First-principles data

r²SCAN gives full-Heusler Ni2NbSn a modulus of rigidity of 46.7 GPa, an elastic modulus of 129 GPa, a lateral contraction ratio ν of 0.39, a crystal density of 9.40 g/cm³, a bulk modulus under hydrostatic loading of 189 GPa and a Ranganathan–Ostoja-Starzewski anisotropy index of 3.1. Experiment gives Ni2NbSn (Fm-3m) a density of 9.34 g/cm³ (AlCu2Mn type, powder, X-ray density).
r²SCAN predicts that Ni3CdN (space group Pm-3m) has a ħΩ_p of 3.5 eV, a r.m.s. band velocity at the Fermi level of 0.33 ×10⁶ m/s, a sum of the spin-up and spin-down DOS at the Fermi energy of 0.48 per eV per atom, an EPC constant λ of 0.76, a λ_tr of 0.64 and a λ_tr-weighted median phonon energy of 14 meV.
r²SCAN predicts that ZrIr4Zn2Ga (space group P4/mmm) has an elastic modulus c11 of 363 GPa, an elastic modulus c12 of 132 GPa, an elastic modulus c13 of 195 GPa, an elastic modulus c33 of 311 GPa, an elastic modulus c44 of 116 GPa and an elastic modulus c66 of 94.1 GPa.
r²SCAN gives the (10-11) surface of Ca2Mg2Cu6Zn9 (space group R-3m) a workfunction of 3.55 eV.
HSE predicts that an Al interstitial defect in non-crystalline La40O60 (mean across sites) (remark: this method missed its lab check; a learned potential made the glass) has a vertical CTL (+1 → +2) vs. VBM of 2.28 eV and a vertical transition level (+1 → +2), depth below the conduction band minimum of 2.45 eV.
mBEEF predicts that Sc4Se4TeS (space group C2/m) has an E_f of -1.77 eV per atom.
r²SCAN+rVV10 predicts that Ca4Rh (space group Cmce, no. 64) has a n(Rh 4d) per atom summed over filled states of 9.2 and a centre of gravity of the occupied Rh 4d states with respect to the Fermi energy of -1.94 eV.
r²SCAN predicts that Cu4AgSb (space group F-43m, no. 216) has a bare intraband plasma frequency ħω_p of 4.41 eV, a lowest plasmon frequency of 14.08 eV, a localized surface plasmon resonance quality factor −ε_1/ε_2 at 633 nm of 0.89, an α_s (opaque sample) of 31 %, a luminous transmittance of a 10 nm thick film of 24 % and an absorptive part ε_2 of the interband dielectric function averaged from 800 to 2500 nm of 62.
r²SCAN+rVV10 predicts that CaSnSe2 (space group R-3m, no. 166) has an electron effective mass for density of states calculations of 0.27 m₀, an effective conduction band density of states (300 K) of 3.6e+18 cm^-3, a splitting between the lowest and second-lowest conduction bands of 0.93 eV, a hole effective mass of 0.30 m₀, a hole density-of-states effective mass of 0.28 m₀ and a valence band effective density of states N_v at 300 K of 3.8e+18 cm^-3.
r²SCAN gives Na3TeF (space group Pm-3m, no. 221) an electron effective mass for density of states calculations of 0.27 m₀, an effective conduction band density of states (300 K) of 3.4e+18 cm^-3, a splitting between the lowest and second-lowest conduction bands of 1.61 eV, a hole effective mass of 0.87 m₀, a hole density-of-states effective mass of 3.5 m₀ and a valence band effective density of states N_v at 300 K of 1.7e+20 cm^-3.
mTASK gives Ga3AlP2As2 (space group P3m1, no. 156) (uniaxial strain ε = +2.4% along [1-100]) a calculated minimum vertical band gap of 1.776 eV.
r²SCAN+U predicts that Cu2Ti3Ta2O13 (space group C2/c, no. 15) has a cell volume per atom of 10.8 Å³/atom.
r²SCAN+rVV10 shifted to the HSE06 gap predicts that C6H16CdN2O11 (space group C2/c, no. 15) has an optical absorption edge at 1 μm⁻¹ (direct transitions only) of 5.36 eV, a calculated E_onset − E_g of 0.06 eV, an optical absorption edge at 10 μm⁻¹ (direct transitions only) of 5.60 eV, an optical absorption coefficient for vertical transitions at a wavelength of 589 nm of 0.00 per μm and a photovoltaic efficiency limit of a 0.5 μm film from direct optical transitions of 0.0 %.
r²SCAN+U gives BaDy2MnO5 (space group Pnma, no. 62) an elastic modulus c44 of 55.0 GPa, an elastic modulus c55 of 84.8 GPa and an elastic modulus c66 of 47.4 GPa.
r²SCAN predicts that VZn3 (space group R-3m, no. 166) has a T_CW of -1380 K.
r²SCAN predicts that CaMg4Au (space group Pmma, no. 51) has an electronic DOS at the Fermi energy of 0.40 per eV per atom.